Formula, Symmetry, Functional, Result
Mn₂AlIn, P4/mmm, rVV10, unit cell volume 61.26 Å³; number of formula units Z 1
BaP₂N₄, P3̄1m, DFT-PBE, unit cell volume 188.9 Å³; number of formula units Z 2
Ag₂Ir₅, I4/mmm, DFT-r2SCAN, unit cell volume 210.2 Å³; number of formula units Z 2
CuInNiSn2, P3m1, MACE-MPA-0 (machine-learned potential), unit cell volume (Z = 1) 99.29 Å³
CoAl6, Fmmm, PET-OMat-S (machine-learned potential), unit cell volume (Z = 4) 421.5 Å³
RuAl2, Fddd, DFT-PBEsol, unit cell volume 328.9 Å³; number of formula units Z 8
NaGeP, R3m, r2SCAN+rVV10, unit cell volume (hexagonal axes) 194.5 Å³; number of atoms in the cell 9
Cu₂₁Si₂Ge, Immm, DFT-HSE06, unit cell volume 578.9 Å³; number of formula units Z 2
KLi₅H₄At₂, C222, optB88-vdW, unit cell volume 424.6 Å³; number of formula units Z 2; volume per atom 17.69 Å³
NiAl7, C2/m, AM05, unit cell volume (16 atoms) 239.0 Å³; volume per atom 14.94 Å³
Sr₃Ca₃Pt₃AgAu₂, C2, optPBE-vdW, unit cell volume (24 atoms) 638.5 Å³
DyLaNi₁₀, Immm, DFT-PBE, unit cell volume 332.4 Å³; number of formula units Z 2; volume per atom 13.85 Å³
K₄Cd₄As₂BiSb, I4mm, PET-OMat-S (machine-learned potential), unit cell volume 756.5 Å³; number of atoms in the cell 24
Bi₃ScS₃Te₃, Pm, rev-vdW-DF2, unit cell volume (10 atoms) 291.6 Å³
KAgO₂, Pmmm, N12, unit cell volume 63.63 Å³; number of atoms in the cell 4
Mn2Fe, I4/mmm, DFT-r2SCAN, unit cell volume 78.00 Å³; number of formula units Z 2